DFT results

calcium aluminum arsenide (Ca3Al2As4) in No. 15 / derived from HSE06 and from an estimate of the branch point (r2SCAN) / shifted BPE referenced to the top of the valence band: 0.444 eV